First-principles data

Crystal	Method	Remark	Result
2D heterostructure MgCl2/SnSe2	r2SCAN+rVV10 with HSE06 band edges	this method failed a lab check: barrier for holes	valence band step from MgCl2 to SnSe2 2.70 eV
2D heterostructure PtSSe/PtSTe	r2SCAN+rVV10 with HSE06 band edges	this method failed a lab check: barrier for holes	valence band step from PtSSe to PtSTe 0.915 eV
MgBr2 on antimonene	r2SCAN+rVV10 with HSE06 band edges	this method failed a lab check: barrier for holes	valence band step from MgBr2 to antimonene 3.22 eV
2D heterostructure phosphorene/ZrS3	r2SCAN+rVV10 with HSE06 band edges	this method failed a lab check: barrier for holes	valence band step from phosphorene to ZrS3 -1.27 eV
2D heterostructure SnSe2/PbI2	r2SCAN+rVV10 with HSE06 band edges	this method failed a lab check: barrier for holes	valence band step from SnSe2 to PbI2 -0.323 eV
2D heterostructure WTe2/Mo0.5W0.5S2	r2SCAN+rVV10 with HSE06 band edges	this method failed a lab check: barrier for holes	valence band step from WTe2 to Mo0.5W0.5S2 -1.28 eV
2D heterostructure MoO3/ZrSSe	r2SCAN+rVV10 with HSE06 band edges	unreliable, as it has next to no gap; this method failed a lab check: barrier for holes	valence band step from MoO3 to ZrSSe 2.513 eV
2D heterostructure ZrS3/PtTeSe	r2SCAN+rVV10 with HSE06 band edges	this method failed a lab check: barrier for holes	valence band step from ZrS3 to PtTeSe 0.994 eV